DFT results

formula & symmetry & method & K0 [GPa] \\
\hline
Ga1 Hf2 Ni9 & #123 & r²SCAN & 200 \\